Computed values

compound  space group  functional  unit-cell volume (Z = 1) [Å³]
ULi4Na2O6  P-3m1, No. 164  r²SCAN+D3(BJ)-ATM  168.0